tetragonal MoAlN2 (space group No. 141) | r2SCAN+rVV10 | volume of the unit cell (Z = 4) 148.3 Å³
cubic Y4Pt3 (space group No. 220) | r2SCAN meta-GGA | unit-cell volume 662.2 Å³ | number of atoms in the cell 28 | volume per atom 23.65 Å³